In the lab, CoGeO3 (monoclinic, C2/c) shows a Curie-Weiss temperature of -14 K. Within PBE force theorem, CoGeO3 [R-3] (transition: Néel) is found to have a paramagnetic Curie temperature θp (force theorem) of 221 K, a magnon bandwidth from the magnetic force theorem of 109 meV and a spin-wave velocity (magnetic force theorem) of 6.7 km/s. Within GGA-PBE, alpha-magnesium metal (+3% biaxial strain in the (0001) plane) is found to have a mean density of states in a window of roughly ±0.2 eV centred on EF of 0.439 states/eV per atom, a Fermi velocity averaged over the Fermi surface of 9.292 10⁵ m/s, a Drude plasma energy ħω_p averaged over directions of 7.545 eV, an ab-plane unscreened plasma frequency of 7.514 eV, a bare c-axis plasma frequency ωp,c of 7.606 eV and an orientationally averaged ρλ figure of merit of 9.942 10⁻¹⁶ Ω m². Tl₂Se₂S [Cmc2₁] was studied in r²SCAN+rVV10, where its crystal density equals 7.03 g/cm^3, its energy relative to competing phases equals 54 meV atom⁻¹ and its E_coh equals 2.88 eV/atom. AlIn₄BN₆ [P3m1] (at 4 GPa) was studied in HSE06@PBE, where its computed E_gap equals 1.15 eV. Experiment gives K0.5Bi0.5TiO3 (alloy, P4mm) an optical gap of 3.01 eV (ceramic, direct, (αhν)^2 plot, UV-visible Tauc plot). Ti₂BiKO₆ [Fm-3m] was studied in HSEsol, where its computed E_gap equals 2.79 eV. Within PET-OMAD-S+D3(BJ) (machine-learned potential), an isolated sheet of Bi₂YSbS₆ [Cm] (1 layer) is found to have a cleavage energy Ecl of 0.52 J m⁻². SnBeO₃ [R-3c] was studied in r²SCAN, where its electron effective mass m* equals 0.39 m₀. GeMo₂Si₃N₈ [Pm] was studied in HSE, where its computed smallest direct band-gap energy Eg,dir equals 2.45 eV. Within DD-r²SCANH with spin-orbit coupling, Al₂ScLuO₆ [P-3m1] is found to have a computed E_gap of 7.07 eV. Within LDA, Rh₅Ba₂B₄ [Fmmm] is found to have an attenuation length at a wavelength of 30.4 nm from time-dependent DFT of 18.9 nm, an attenuation length at a wavelength of 58.4 nm from time-dependent DFT of 5.3 nm, a TDDFT reflectance at 30.4 nm of 1.16 % and a TDDFT reflectance at 58.4 nm of 18.5 %. Within r²SCAN+U+rVV10, WNiRbCl₆ [P-6m2] is found to have a crystal density of 3.54 g/cm^3 and an energy relative to competing phases of 53 meV atom⁻¹. MnCo₂S₆ [P2₁/c] was studied in GGA-PBE, where its crystal density equals 4.91 g/cm^3, its energy relative to competing phases equals 26 meV atom⁻¹, its E_coh equals 4.01 eV/atom and its DOS at the Fermi level equals 0.39 per eV per atom. CuSiO₂F₂ [P2₁/m] was studied in r²SCAN+rVV10 (remark: the magnetic order is undecided), where its maximum local magnetic moment equals 0.73 μB, its Js equals 0.16 T and its energetic preference for ferromagnetism over the lowest-lying alternative ordering equals 0.0 meV per magnetic atom. ZnICl [I212121] was studied in r²SCAN, where its ΔEf equals -1.03 eV/atom. The (11-20) surface plane of SnGeSTe [R3m] (4.2 Å film) was studied in GGA-PBEsol, where its average nearest-neighbor distance ⟨dNN⟩ equals 2.559 Å, its slab thickness d between the centres of the outermost atoms equals 2.034 Å and its minimum atomic pair distance r_min equals 2.412 Å. MgCuO2 [R3m] was studied in revTPSS (remark: doubtful: it includes the strain energy of another functional's geometry), where its ΔEf equals -1.42 eV/atom. GaBS₃ [Cc] was studied in HSEsol, where its computed smallest direct band-gap energy Eg,dir equals 3.34 eV, its crystal density equals 3.46 g/cm^3 and its energy relative to competing phases equals 51 meV atom⁻¹. Al₂PbC₂ [P-3m1] was studied in SevenNet-l3i5 (machine-learned potential), where its ΔEf equals 0.37 eV/atom. HgPSe2S [P-1] was studied in r²SCAN+rVV10, where its crystal density equals 5.46 g/cm^3, its energy relative to competing phases equals -6 meV atom⁻¹ and its E_coh equals 2.77 eV/atom. Within r²SCAN, CeBaN₂ [P6₃/mmc] is found to have a crystal density of 6.88 g/cm^3, an energy relative to competing phases of -102 meV atom⁻¹ and an E_coh of 5.17 eV/atom. CsRh2Sb2 [I4/mmm] was studied in r²SCAN+rVV10, where its volume per atom equals 27.3 Å3/atom. Experiment gives Al0.5Ga0.5As (alloy, F-43m) a thermal conductivity of 11 W/(m K) (alloy). Within GGA-PBEsol, CuAu-ordered AlGaAs₂ is found to have a lowest zone-center optical phonon frequency (negative if imaginary) of 83.36 1/cm, a Tr(κL)/3 at room temperature of 36.18 W m⁻¹ K⁻¹, a 300 K lattice thermal conductivity (LTC) transverse to the c axis of 38.25 W m⁻¹ K⁻¹, a c-axis component of the lattice thermal conductivity tensor at room temperature of 32.05 W m⁻¹ K⁻¹ and an average lattice thermal conductivity of the isotopically pure crystal at room temperature of 36.68 W m⁻¹ K⁻¹. Within r²SCAN, TaZrInN₄ [Ima2] (remark: without LO-TO splitting) is found to have a highest-frequency Γ mode without LO–TO splitting of 777 1/cm. Within r²SCAN, Ni₂NbLiAs₂ [R3m] is found to have a volume per atom of 14.9 Å3/atom.